Simulation summary

monoclinic Sr<sub>6</sub>PN<sub>2</sub>Cl<sub>3</sub> [#12]
functional: r2SCAN+rVV10
first-neighbor distance r(Sr–N): 2.64 angstrom
first-neighbor distance r(Sr–P): 2.91 angstrom
first-neighbor distance r(Sr–Cl): 3.00 angstrom

SnGeSe2 [R3m]
functional: r2SCAN+rVV10
first-neighbor distance r(Ge–Se): 2.61 angstrom
first-neighbor distance r(Sn–Se): 2.76 angstrom

tetragonal Mg<sub>2</sub>Ni<sub>2</sub>RhZn<sub>5</sub> [#127]
functional: r2SCAN
first-neighbor distance r(Ni–Zn): 2.38 angstrom
first-neighbor distance r(Mg–Ni): 2.51 angstrom
first-neighbor distance r(Rh–Zn): 2.64 angstrom

orthorhombic Ba<sub>3</sub>Ge<sub>2</sub>Sb<sub>2</sub> [#71]
functional: r2SCAN+rVV10
distance between nearest germanium atoms: 2.62 angstrom
first-neighbor distance r(Ge–Sb): 2.86 angstrom
first-neighbor distance r(Ba–Ge): 3.35 angstrom
first-neighbor distance r(Ba–Sb): 3.60 angstrom

tetragonal CrPd<sub>12</sub>Al<sub>3</sub> [#123]
functional: r2SCAN
first-neighbor distance r(Pd–Al): 2.71 angstrom
distance between nearest palladium atoms: 2.72 angstrom
first-neighbor distance r(Cr–Pd): 2.75 angstrom

monoclinic Pt<sub>7</sub>Al<sub>3</sub> [#12]
functional: r2SCAN
first-neighbor distance r(Pt–Al): 2.54 angstrom

trigonal KLi<sub>2</sub>CeSb<sub>2</sub> [#164]
functional: r2SCAN+rVV10
first-neighbor distance r(Li–Sb): 2.75 angstrom
first-neighbor distance r(Ce–Sb): 3.30 angstrom
first-neighbor distance r(K–Li): 3.55 angstrom

La6Y5Sc [Immm]
functional: r2SCAN
first-neighbor distance r(La–Sc): 3.54 angstrom
first-neighbor distance r(La–Y): 3.56 angstrom

Ca3Ni6Cu2Al [R-3m]
functional: r2SCAN
first-neighbor distance r(Ni–Cu): 2.45 angstrom
first-neighbor distance r(Ni–Al): 2.49 angstrom
first-neighbor distance r(Ca–Ni): 2.87 angstrom
first-neighbor distance r(Ca–Cu): 2.95 angstrom

tetragonal KAcHfO<sub>4</sub> [#107]
functional: r2SCAN
first-neighbor distance r(Hf–O): 2.01 angstrom
first-neighbor distance r(Ac–O): 2.46 angstrom
first-neighbor distance r(K–O): 2.54 angstrom

CaLaSi2 [Pmc21]
functional: r2SCAN
distance between nearest silicon atoms: 2.47 angstrom
first-neighbor distance r(Ca–Si): 3.13 angstrom
first-neighbor distance r(La–Si): 3.13 angstrom

C14H10N4 [P21/c]
functional: r2SCAN+rVV10
first-neighbor distance r(C–H): 1.08 angstrom
first-neighbor distance r(C–N): 1.15 angstrom
distance between nearest carbon atoms: 1.39 angstrom

monoclinic HfGe<sub>2</sub>O<sub>6</sub> [#15]
functional: r2SCAN
first-neighbor distance r(Ge–O): 1.73 angstrom
first-neighbor distance r(Hf–O): 1.97 angstrom

orthorhombic HgZnSe<sub>2</sub> [#31]
functional: r2SCAN+rVV10
first-neighbor distance r(Zn–Se): 2.43 angstrom
first-neighbor distance r(Hg–Se): 2.64 angstrom

orthorhombic Co<sub>3</sub>Pd<sub>5</sub> [#65]
functional: r2SCAN
first-neighbor distance r(Co–Pd): 2.59 angstrom

monoclinic V<sub>3</sub>Al<sub>2</sub> [#15]
functional: r2SCAN
distance between nearest vanadium atoms: 2.54 angstrom
first-neighbor distance r(V–Al): 2.59 angstrom